Calculated properties

ordered Mg0.75Cd0.25S (#12) was studied in r2SCAN, where its unit cell volume equals 292.5 Å³ and its number of atoms in the cell equals 16.

BaBi3 (#221) was studied in r2SCAN, where its unit cell volume (4 atoms) equals 136.3 Å³ and its volume per atom equals 34.08 Å³.

Within PET-OMAD-S (machine-learned potential), In4P2BiSb (#115) is found to have a unit cell volume of 243.1 Å³ and a number of formula units Z of 1.

Within PBEsol, Ir3AlSi3 (#76) is found to have a unit cell volume (Z = 4) of 413.0 Å³.

Within PBEsol, AgIn (#187) is found to have a unit cell volume (Z = 1) of 39.76 Å³.

In4PAs2Sb (P-42m) was studied in SCAN+rVV10, where its unit cell volume equals 230.7 Å³, its number of formula units Z equals 1 and its volume per atom equals 28.84 Å³.

Within r²SCAN+rVV10, 1T-HfSe2 (P-3m1) is found to have a unit cell volume of 75.66 Å³, a number of atoms in the cell of 3 and a volume per atom of 25.22 Å³.

Cu3InSnBi (#146) was studied in PET-OMAD-S (machine-learned potential), where its unit cell volume (hexagonal axes, 18 atoms) equals 345.4 Å³ and its volume per atom equals 19.19 Å³.

Within PET-OMAD-S (machine-learned potential), Ga5PSb4 (#8) is found to have a unit cell volume of 531.0 Å³, a number of formula units Z of 2 and a volume per atom of 26.55 Å³.

Within PET-OMat-S (machine-learned potential), Fe2In (#65) (remark: not the ground state) is found to have a unit cell volume of 89.61 Å³, a number of formula units Z of 2 and a volume per atom of 14.93 Å³.

AlB2-type MgB2 (P6/mmm) was studied in PBEsol, where its unit cell volume (Z = 1) equals 28.45 Å³.

LiSrIrH6 (#216) was studied in r2SCAN, where its unit cell volume (36 atoms) equals 391.0 Å³ and its volume per atom equals 10.86 Å³.